hexagonal WMo3Se8 (space group P-6m2, hexagonal) | PET-OMAD-S+D3(BJ) (machine-learned potential) | volume of the unit cell: 224.7 Å³ | number of formula units Z: 1